DFT results

At the PBEsol level, TiV2RuO6 in R3 (remark: another spin order may be lower) shows a magnetic moment of 3.99 μB per formula unit.
According to r²SCAN, YFeCuNi3 in No. 187 (remark: another spin order may be lower) has a magnetic moment of 3.73 μB per formula unit.
According to HSEsol, Li2MgGeTe4 in I-4 has a magnetic moment of 0.00 μB per formula unit.
At the r²SCAN level, Ag2HgZnCl4 in No. 121 shows a magnetic moment of 0.00 μB per formula unit.
According to r2SCAN+rVV10, SnSb4Te7 in No. 164 has a magnetic moment of 0.00 μB per formula unit.
According to r²SCAN, NbVO4 in No. 60 (remark: the magnetic order is undecided) has a magnetic moment of 0.00 μB per formula unit.
At the r²SCAN level, PbCdO3 in No. 62 shows a magnetic moment of 0.00 μB per formula unit.
At the rVV10 level, CrBr2Cl in No. 1 (remark: another spin order may be lower) shows a magnetic moment of 3.0 μB per formula unit.